First-principles data

[r²SCAN+rVV10] NaICl6 (R-3, rhombohedral): unit cell volume (hexagonal axes) = 641.0 Å³, number of atoms in the cell = 24, volume per atom = 26.71 Å³
[rev-vdW-DF2] Ta4NbRe2Se2 (I4/mmm): unit cell volume = 324.0 Å³, number of atoms in the cell = 18
[r2SCAN meta-GGA] TbPt2Al (Pnma, orthorhombic): unit cell volume (Z = 4) = 296.5 Å³
[r2SCAN meta-GGA] HfMn10Si2 (Cmcm, orthorhombic): unit cell volume (52 atoms) = 719.2 Å³
[r2SCAN meta-GGA] La8Ir2Pt3 (C2/m, monoclinic): unit cell volume = 850.5 Å³, number of formula units Z = 2, volume per atom = 32.71 Å³
[SevenNet-0 (machine-learned potential)] ScAl3O6 (R3): unit cell volume (hexagonal axes) = 283.5 Å³, number of atoms in the cell = 30, volume per atom = 9.450 Å³
[r2SCAN meta-GGA] CsScW2O8 (P-3m1, trigonal): unit cell volume = 240.4 Å³, number of atoms in the cell = 12
[r²SCAN+rVV10] C8H6O5Zn (Pca21, orthorhombic): unit cell volume (Z = 4) = 826.4 Å³
[PET-OMAD-S (machine-learned potential)] GaAlPSb (R3m, rhombohedral): unit cell volume (hexagonal axes) = 293.2 Å³, number of formula units Z = 3
[GGA-PBE] LuNi2B2C (I4/mmm): unit cell volume (12 atoms) = 127.4 Å³
[HSE06+D3] Rb3Mg2ZnAs3 (Cmme, orthorhombic): unit cell volume (Z = 4) = 927.7 Å³, volume per atom = 25.77 Å³
[HISS] Ti2NiH2 (I4/mmm, tetragonal) (remark: doubtful: it relaxed to a cell whose proportions differ from the given one's by over 8%): unit cell volume (Z = 2) = 94.47 Å³